Simulation summary

[r2SCAN] Pd3PtIn4 (R3, #146): compression modulus = 132 GPa
[r2SCAN] RuAs3O9 (P-1, #2): compression modulus = 21 GPa
[MACE-MPA-0 (machine-learned potential)] Ba2ScAuO6 (Fm-3m): E_form = -2.18 eV per atom
[r2SCAN+U] Ba2Ni3O8 (C2/m, #12): constant-volume specific heat (Cv, 298 K) = 0.419 J/(g K)
[r2SCAN] Sc3Ru3Ge2Si (P-62m, #189): shortest Ru–Si distance = 2.41 Å, shortest Ru–Ge distance = 2.67 Å, shortest Sc–Ge distance = 2.72 Å
[WC] KNaCd2Sb2 (P-3m1) (remark: doubtful: it includes the strain energy of another functional's geometry): E_form = -0.34 eV per atom
[r2SCAN+rVV10] Gd4CoCl5 (C2/m): ΔE_hull = 0.0 meV atom⁻¹, cohesive energy Ec = 4.74 eV per atom, theoretical density = 5.39 g/cm3
[r2SCAN+D4] Ta5SeS (I4mm): elastic shear modulus = 51 GPa, Young's modulus (Y) = 128 GPa
[HSE06] monoclinic hafnium oxide (P2_1/c, #14), (F_{i}–Sr_{Hf}) defect complex (remark: Sr_Hf–F_i(0) can rearrange into a lower defect; the host may rearrange around Sr_Hf–F_i(0); Sr_Hf–F_i can rearrange into a lower defect; shallow levels aren't counted): upper limit of the stable charge-state range = 0 e
[r2SCAN+rVV10] In3GaBr6 (Cmc2_1, #36): number of electrons in occupied 5s states per In atom = 1.9, indium 5s band centre (filled states only, valence band top at zero) = -2.39 eV, number of electrons in occupied 5p states per In atom = 0.9, number of electrons in occupied 4s states per Ga atom = 1.0, gallium 4s band centre (filled states only, valence band top at zero) = -8.33 eV, number of electrons in occupied 4p states per Ga atom = 1.6
[HSE06 + spin-orbit coupling] Ca4Se3S (P4/mmm, #123), free holes: 300 K Seebeck coefficient when doped to 1e+18 carriers per cubic centimeter = 467 μV K⁻¹, 300 K Seebeck coefficient when doped to 1e+19 carriers per cubic centimeter = 277 μV K⁻¹, 300 K Seebeck coefficient when doped to 1e+20 carriers per cubic centimeter = 119 μV K⁻¹, 300 K Seebeck coefficient when doped to 1e+21 carriers per cubic centimeter = 27 μV K⁻¹
[PBEsol] YAl3N4 (Pmm2, #25) (remark: without LO-TO splitting): highest-frequency Γ mode without LO–TO splitting = 751 cm-1
[r2SCAN] Cs4P2Se6·4H2O (Pnnm, #58): VB1–VB2 splitting = 0.00 eV
[r2SCAN] Ca2FeNi3Ge4 (P-4m2): E_form = -0.46 eV per atom
[r2SCAN] thorium digermanide (Cmcm, #63): L* value = 77, a* coordinate in CIELAB color space = 0.00, CIELAB b* = 1, CIELAB chroma C* = 1
[r2SCAN] LiAuAl (P63/mmc): N(EF) with SOC = 0.27 per eV per atom